Calculated properties

## InBi (P63mc)
revPBE results
unit-cell volume: 163.8 Å³
number of formula units Z: 2

## Zn₃Sn₂Se₅ (I4/mmm, No. 139)
PET-OMat-S (machine-learned potential) results
unit-cell volume (20 atoms): 457.5 Å³

## Ca3Mg2Ag6 (Im-3m)
r2SCAN results
unit-cell volume: 1011 Å³
number of atoms in the cell: 44

## Ba₈Ti₆O₁₉(O₂) (P4/nmm, No. 129)
r2SCAN+U+rVV10 results
unit-cell volume: 961.1 Å³
number of atoms in the cell: 70

## CrCl3 (C2/m)
r2SCANh results
unit-cell volume (Z = 4): 376.8 Å³

## C14 Laves phase ScTc₂ (P6₃/mmc, No. 194)
PBE results
unit-cell volume (12 atoms): 203.5 Å³
volume per atom: 16.96 Å³

## CaIn₂SiO₆ (Cc, No. 9)
SevenNet-l3i5 (machine-learned potential) results
unit-cell volume (Z = 4): 543.5 Å³

## MgY2Pd3 (P4/mmm)
LDA results
unit-cell volume: 111.2 Å³
number of atoms in the cell: 6

## Y₃CSb (Cmcm, No. 63)
rev-vdW-DF2 results
unit-cell volume (Z = 4): 464.6 Å³

## CaSr2Sb2 (P-3m1)
r2SCAN0 results
unit-cell volume (Z = 1): 184.1 Å³

## Co₂PGe (P6̄m2, No. 187)
PBEsol results
unit-cell volume: 49.24 Å³
number of formula units Z: 1

## CaZn₂Sb₂ (P3̄m1, No. 164)
PBE+D3(BJ) results
unit-cell volume: 124.9 Å³
number of atoms in the cell: 5

## Ru₃Si (Fm3̄m, No. 225)
PBEsol results
unit-cell volume: 211.7 Å³
number of formula units Z: 4

## Zr₈Zn₄In₃Ga (Immm, No. 71)
PBEsol results
unit-cell volume: 613.3 Å³
number of atoms in the cell: 32

## Mn₂CuPd₆ (Fmmm, No. 69)
PBEsol results
unit-cell volume: 503.5 Å³
number of atoms in the cell: 36
volume per atom: 13.99 Å³

## Ti₂MoAu₂ (I4/mmm, No. 139)
r2SCAN results
unit-cell volume (10 atoms): 164.4 Å³
volume per atom: 16.44 Å³

## CuMgP2O7 (P-1)
r2SCAN+U results
unit-cell volume (22 atoms): 247.5 Å³

## PtCdIn₈ (C222, No. 21)
PBEsol results
unit-cell volume (20 atoms): 491.4 Å³

## Hf₄Zr₂AlAs₂ (Amm2, No. 38)
HSE06 results
unit-cell volume: 356.0 Å³
number of formula units Z: 2

## Pb₄SnSe₅ (I4/mmm, No. 139)
PET-OMAD-S (machine-learned potential) results
unit-cell volume: 560.8 Å³
number of atoms in the cell: 20

## PtCu₃ (Cmmm, No. 65)
LDA results
unit-cell volume: 96.52 Å³
number of formula units Z: 2
volume per atom: 12.06 Å³

## BaPbHf₂O₆ (Amm2, No. 38)
AM05 results
unit-cell volume: 285.2 Å³
number of atoms in the cell: 20

## CsBaHgSb (F4̄3m, No. 216)
vdW-DF3-opt2 results
unit-cell volume (16 atoms): 619.3 Å³

## InGa2Al3As6 (Cm)
PBEsol results
unit-cell volume (24 atoms): 570.5 Å³

## LaGdBi₃₀O₁₆Se₃₂ (Pm, No. 6)
r2SCAN+rVV10 results
unit-cell volume: 1911 Å³
number of formula units Z: 1

## Ca3Mg4 (P63/m)
r2SCAN results
unit-cell volume: 427.3 Å³
number of atoms in the cell: 14
volume per atom: 30.52 Å³

## Na7CuF9 (P1)
r2SCAN results
unit-cell volume: 218.4 Å³
number of formula units Z: 1

## InGaN₂ (R3m, No. 160)
MACE-MPA-0+D3(BJ) (machine-learned potential) results
unit-cell volume (hexagonal axes, 12 atoms): 161.9 Å³
volume per atom: 13.49 Å³

## ZrRuSi (P4/nmm, No. 129)
LDA results
unit-cell volume (Z = 2): 97.71 Å³

## LiO2 (P21/c)
r2SCAN results
unit-cell volume: 125.2 Å³
number of atoms in the cell: 12

## Rb2UPuSe4 (P2/m)
r2SCAN+rVV10 results
unit-cell volume (Z = 1): 254.9 Å³

## MnPd2Pt9 (P4/mmm)
r2SCAN results
unit-cell volume: 181.1 Å³
number of atoms in the cell: 12